First-principles data

compound; space group; method; computed band-gap energy [eV]
Ba2Sb2O5; Pnma, No. 62; DFT (r2SCAN); 2.8
Cs2Rb2Au2AsP; Pm, No. 6; AM05; 1.0